Calculated properties

r²SCAN predicts that CoSn<sub>2</sub> in I4/mcm has a cell volume of 216.1 Å³ and a number of atoms in the cell of 12.

GGA-PBEsol gives SrGa2S4 in I422 a cell volume (Z = 2) of 320.0 Å³.

HSE06+D3 predicts that Ba(OH)I in P6<sub>3</sub>mc has a unit cell volume of 201.4 Å³ and a number of formula units Z of 2.

MACE-MPA-0 (machine-learned potential) predicts that InGaAlAs<sub>3</sub> in P3m1 has a volume of the unit cell (Z = 1) of 152.8 Å³.

PET-OMat-S (machine-learned potential) gives Cr<sub>2</sub>CuN in Pmmn a cell volume (8 atoms) of 82.32 Å³.

rigid-ion Morse (force field) gives TiSiO<sub>4</sub> in C2 a unit-cell volume of 480.2 Å³ and a number of formula units Z of 4.

r²SCAN gives AuCrO2 in Cmcm a unit cell volume of 191.2 Å³, a number of formula units Z of 4 and a volume per atom of 11.95 Å³.

r²SCAN predicts that Sc<sub>2</sub>GaN<sub>3</sub> in P2/m has a volume of the conventional unit cell of 138.2 Å³ and a number of formula units Z of 2.